hexagonal GaS / r²SCAN+rVV10 / lattice thermal conductivity in r2SCAN with dispersion forces at 300 K in the best direction: 41.1 W/(m K)